Compound; Space group; Method; Remark; Result
Cr2Mn3Al; P4/mmm; SOGGA; -; conventional cell volume (Z = 1) 66.13 Å³
TiNiCuAl; F-43m, No. 216; EAM (force field); -; "conventional cell volume (Z = 4) 226.6 Å³; volume per atom 14.16 Å³"
InGaAsSb; Pmm2, No. 25; DFT (r2SCAN); -; "conventional cell volume 114.8 Å³; number of formula units Z 1"
CaV2O4; Fd-3m, No. 227; r2SCAN+rVV10; -; "conventional cell volume 661.6 Å³; number of atoms in the cell 56"
strontium arsenide; P-3m1, No. 164; r2SCAN0; doubtful: it relaxed to a cell whose proportions differ from the given one's by over 8%; "conventional cell volume 167.6 Å³; number of atoms in the cell 5; volume per atom 33.51 Å³"
rhombohedral sulfur; R-3, No. 148; revPBE+D3; -; conventional cell volume (hexagonal axes, 18 atoms) 376.9 Å³
LaRh5As2; Immm, No. 71; DFT (r2SCAN); -; "conventional cell volume 268.3 Å³; number of formula units Z 2"
Hf2GaC; R3m; DFT (r2SCAN); -; conventional cell volume (hexagonal axes, 12 atoms) 195.1 Å³
Pd5Ni; C2/m, No. 12; PET-OMat-S (machine-learned potential); -; "conventional cell volume (Z = 2) 176.0 Å³; volume per atom 14.66 Å³"
MoNi; Pmma, No. 51; hybrid DFT (HSE06); -; "conventional cell volume 50.89 Å³; number of atoms in the cell 4"
TaMo3; Fm-3m; EAM (force field); -; "conventional cell volume 257.5 Å³; number of atoms in the cell 16; volume per atom 16.09 Å³"
cubic strontium molybdate(IV); -; DFT (r2SCAN); -; conventional cell volume (Z = 1) 63.30 Å³